Simulation summary

| Crystal | Symmetry | Theory | Electronic contribution to the dielectric constant | ε$_0$ − ε$_∞$ | n | Birefringence magnitude | Reflectance R (hν < E$_g$) | Clamped-ion polarisability [Å³ per formula unit] |
|---|---|---|---|---|---|---|---|---|
| cubic HgCd$_3$Te$_4$ | P$\bar{4}$3m | r²SCAN and r²SCAN+rVV10 | 8.77 | 4.43 | 2.96 | 0.000 | 0.245 | 47.7 |